[r2SCAN] monoclinic double perovskite NbInSr2O6: elastic shear modulus = 78.4 GPa, E-modulus = 202 GPa, negative ratio of transverse to axial strain = 0.29, density = 5.92 g cm⁻³, bulk modulus (K) = 159 GPa, universal elastic anisotropy index = 0.03